Computed values

compound & space group & case & theory & remark & result & experiment \\
\hline
C12H8O10P2W2 & P-1, #2 & - & r2SCAN+rVV10 & - & shear modulus 6.1 GPa; Young's modulus 15.5 GPa; Poisson ratio 0.28; density 2.68 g/cm³; hydrostatic bulk modulus 10.6 GPa; universal anisotropy index 1.6 & - \\
AlCu4Mg3 & I4/mmm, #139 & - & PET-MAD-S 1.6 (machine-learned potential) & - & formation energy -0.14 eV per atom & - \\
MgCaGe & Pnma, #62 & (001) slab, 16.6 Å thick layer & HSEsol+SOC & - & surface ionization energy 2.63 eV & - \\
C15 Ni2Zr & - & - & DFT (r2SCAN) & - & bulk modulus 181 GPa & - \\
AlGaIn2Se6 & C2/c, #15 & - & r2SCAN+rVV10 & - & nearest neighbours (Al–Se) 2.40 Å; nearest neighbours (Ga–Se) 2.40 Å; nearest neighbours (In–Se) 2.69 Å & - \\
tetragonal Ni2BaP4 & - & neutral V_Ba center, at the Ba-rich extreme & DFT (r2SCAN) & - & unrelaxed formation energy 4.27 eV; change of net moment 0.0 μB & - \\
Pt3Ni8W & Pm, #6 & - & DFT (r2SCAN) & - & sizes of spin moments (with spin-orbit coupling, Pt) 0.14 μB; net spin moment (with spin-orbit coupling) 5.53 μB per formula unit & - \\
AlV2O4 & I41/amd & - & r2SCAN+U & - & spin polarisation of a current along its best direction 89 %; largest altermagnetic splitting 0.98 eV; mean altermagnetic splitting 0.095 eV & - \\
Al2Ru3Mn & Cmmm, #65 & - & DFT (r2SCAN) & - & quadrupole coupling size (Al) 0.587 MHz; highest NQR line (Al) 0.164 MHz & - \\
CuSrAs & P63/mmc, #194 & (0001) slab, half a layer of Sr termination above CuAs & DFT (r2SCAN) & The ionisation energy lies outside the usual range, so it may be wrong & work function 1.99 eV & - \\
Fe4SrBaO8 & Cmc21, #36 & - & r2SCAN+U & - & shear modulus 34.4 GPa; Young's modulus 89.7 GPa; Poisson ratio 0.30; density 4.61 g/cm³; hydrostatic bulk modulus 73.9 GPa; universal anisotropy index 0.15 & - \\
manganese disilicide & I4/mmm, #139 & - & DFT (r2SCAN) & - & density 5.29 g/cm³; energy above competing phases 39 meV/atom; cohesive energy 4.39 eV/atom; states at Fermi level 0.17 per eV per atom & MnSi2 (phase not stated): density 5.24 g/cm³ (286 K) \\
Sr2Ba2As2O & I4/mmm, #139 & - & r2SCAN with spin–orbit coupling & The undoped crystal's own electrons and holes change the coefficient by 10 μV/K or more up to 10¹⁸ per cm³ at 900 K, and the second set's often at heavier doping and lower temperature too. Those values hang on the gap, and on giving electrons and holes the same relaxation time. r2SCAN usually makes a gap too narrow. HSE06 gives these bands a gap of 1.07 eV & undoped Seebeck coefficient (600 K) -155 μV/K; undoped Seebeck coefficient (900 K) -177 μV/K & - \\
Sc4IrCu3 & P4/mmm & - & AM05 & - & formation energy -0.42 eV per atom & - \\
Li3SbO4 & P2/c & F on O's site, site 4g at 0.26 0.14 0.02 & hybrid DFT (HSE06) & - & transition level above valence band (+1/-1) 3.97 eV; transition level below conduction band (+1/-1) 1.17 eV & - \\
Ti2SiAs3 & P-4m2, #115 & - & DFT (r2SCAN) & - & elastic constant (C11) 239 GPa; elastic constant (C12) 89.4 GPa; elastic constant (C13) 53.5 GPa; elastic constant (C33) 270 GPa; elastic constant (C44) 47.8 GPa; elastic constant (C66) 123 GPa & - \\
CaY2HfO6 & R3 & - & DFT (r2SCAN) & - & highest polar longitudinal frequency 652 cm-1 & - \\
Al2La3Ge4 & C2/m, #12 & - & DFT (r2SCAN) & - & elastic constant (C11) 118 GPa; elastic constant (C12) 51.9 GPa; elastic constant (C13) 18.6 GPa; elastic constant (C22) 125 GPa; elastic constant (C23) 63.8 GPa; elastic constant (C33) 124 GPa & - \\
CuIn2PS2 & I-4m2 & - & WC & - & lowest optical phonon at the zone centre (negative if imaginary) 51.73 cm⁻¹ & - \\
ferric titanate & P-1, #2 & - & r2SCAN+U & without LO-TO splitting & highest zone-center phonon frequency 784 cm⁻¹ & - \\
Al4V2Sc & I4/mmm, #139 & (101) slab & DFT-PBEsol & - & surface energy 2.00 J/m² & - \\
MnCuSeS & R3m, #160 & - & DFT (r2SCAN) & - & resistivity times mean free path along worst axis 35.5 ×10⁻¹⁶ Ω m² & - \\
rhombohedral Ba3Nb2O8 (0001)/hexagonal molybdenum ditelluride (0001) stack & - & - & r2SCAN+rVV10 with HSE06 band edges & - & valence offset (film less substrate) -0.992 eV; conduction offset (film less substrate) 3.99 eV & - \\
Sc4Ge4NO2F27 & P1 & start: HSE06 & derived from G0W0 from HSE06 & - & widening of HSE06's gap by G0W0 2.51 eV & - \\